Simulation summary

r2SCAN gives Ca2Rh2Si in C2/c a compression modulus of 80 GPa.

MACE-MPA-0 (machine-learned potential) predicts that ordered Cd0.25Zn0.75Te0.25Se0.75 in Pm has a compression modulus of 48 GPa.

r2SCAN predicts that GaHf4S8 in R-3m has a compression modulus of 26 GPa.

r2SCAN predicts that Cu3FeZr4 in P4/mmm has a compression modulus of 123 GPa.

r2SCAN predicts that Sc4Sr in I4/mmm has a compression modulus of 37 GPa.

r2SCAN predicts that Cd2OS in Cmc21 has a compression modulus of 80 GPa.

PBEsol gives BaTiN2 in P4/nmm a compression modulus of 114 GPa.

r²SCAN+rVV10 predicts that Ba8AuO2 in C2/m has a compression modulus of 10 GPa.

r2SCAN gives HfIr2LaTi in I-4m2 a compression modulus of 139 GPa.

r2SCAN predicts that Pd4Bi3 in I4/mmm has a compression modulus of 109 GPa.

SevenNet-0 (machine-learned potential) gives CeNi2In in Fm-3m a compression modulus of 99 GPa.

r2SCAN gives Ag2CuSc8 in C2/m a compression modulus of 71 GPa.

r²SCAN+U gives Ba2LaMoO6 in C2/m a compression modulus of 128 GPa.

r2SCAN gives KO7P2Yb in P21/c a compression modulus of 38 GPa.

r2SCAN gives Ge4Zr5 in P41212 a compression modulus of 132 GPa.

r2SCAN predicts that full-Heusler NbNi2Sn has a compression modulus of 189 GPa.